Simulation summary

Formula; Space group; Case; Method; Frequency below which heat is carried (50%) [cm-1]; Frequency below which heat is carried (90%) [cm-1]
Mn1 Ni2 O6 Sn1; R3; T = 300 K; r²SCAN+U; 75; 143
Cu1 O8 Tm1 W2; P2/c; T = 300 K; DFT (r2SCAN); 52; 337
Bi1 O4 Y1; C2/c; T = 300 K; DFT (r2SCAN); 58; 251
Cu2MoSe4; I-42m; at 300 K; r²SCAN+rVV10; 43; 90
Ga2 Ge1 Li2 S6; Fdd2; T = 300 K; DFT (r2SCAN); 41; 93
Ca1 N1; C2/m; T = 300 K; DFT (r2SCAN); 92; 228
CaCr2O4 (calcium chromite); Pnma; T = 300 K; r²SCAN+U; 115; 261
Bi1 Sc1 Se3; R3m; T = 300 K; r²SCAN+rVV10; 34; 92